Within r2SCAN+rVV10, the Ba4Ta2O9(0001) [P6_3/m]/Sb2TeSe2(0001) [R3m] interface is found to have a work of separation of 0.22 J/m² and a shortest distance across of 3.49 Å. Within r2SCAN+rVV10, the TiN(001)–MoB(112) (α-MoB structure) interface is found to have a work of separation of 2.19 J/m², a work of adhesion (at most twice the metal's surface energy) of 2.19 J/m², a contact angle of 77 degrees and a spacing of 2.00 Å. Within r2SCAN+rVV10, the InI(010) [Cmcm]/Si(100) [Fd-3m] interface, fit 2 is found to have a work of separation of 0.694 J/m², a shortest distance across of 2.60 Å and an interface dipole of -1.17 eV. Within r2SCAN+rVV10, the MoTe2(0001) [P6_3/mmc]/BaGeF6(11-20) [R-3m] interface is found to have a work of separation of 0.229 J/m², a shortest distance across of 3.12 Å and an interface dipole of -0.0173 eV. the Pd(001)–YAlO3(100) (orthorhombic perovskite structure) interface was studied in r2SCAN+rVV10 (remark: this method failed a lab check: a work of adhesion's change between two substrates), where its work of separation equals 1.44 J/m², its work of adhesion (at most twice the metal's surface energy) equals 1.44 J/m² and its contact angle equals 108 degrees. Fm-3m Au(100) on Fd-3m Ge(111), fit 4 was studied in r2SCAN+rVV10 (remark: this method failed a lab check: work of separation), where its work of separation equals 2.23 J/m². Within r2SCAN+rVV10, the YSi2(11-20) [P6/mmm]/Nd2O2Se(0001) [P-3m1] interface (remark: this method failed a lab check: work of separation) is found to have a work of separation of 1.47 J/m². C2/c Li3TaO4(001) on P63mc InN(11-20) was studied in r2SCAN+rVV10, where its work of separation equals 1.32 J/m², its shortest distance across equals 2.04 Å and its interface dipole equals -0.12 eV. Within r2SCAN+rVV10, the Mg3P2(100) [Ia-3]/SnO(001) [P4/nmm] interface is found to have a work of separation of 0.38 J/m², a shortest distance across of 1.95 Å and an interface dipole of 0.41 eV. the MgGeP2(100) [I-42d]/BaPbO3(011) [Imma] interface was studied in r2SCAN+rVV10, where its work of separation equals 3.15 J/m², its shortest distance across equals 1.54 Å and its interface dipole equals -0.85 eV. Within r2SCAN+rVV10, the WP2(010) [Cmc2_1]/Nb(110) [Im-3m] interface, fit 3 is found to have a work of separation of 3.24 J/m², a shortest distance across of 2.37 Å and a contact potential of 0.399 eV. Within r2SCAN+rVV10, the Ti2InN(0001) [P6_3/mmc]/PbSe(100) [Fm-3m] interface (remark: this method failed a lab check: work of separation) is found to have a work of separation of 2.93 J/m².